DFT results

amorphous Si63Ca37 oxynitride with 48% N by r²SCAN+rVV10 (remark: a learned potential made the glass) → phonon contribution to the entropy at 300 K 1.80 k_B per atom, zero-point vibrational energy (ZPVE) 92.6 meV atom⁻¹
hexagonal SrZnSn (P6_3/mmc, hexagonal) by r2SCAN meta-GGA → formation energy relative to the convex hull 0.0 meV atom⁻¹, cohesive energy 2.80 eV per atom, density of states at the Fermi energy 0.13 per eV per atom, bare Sommerfeld coefficient 0.93 mJ/(mol K²), volumetric mass density 5.33 g/cm3, formation energy with SOC -0.621 eV per atom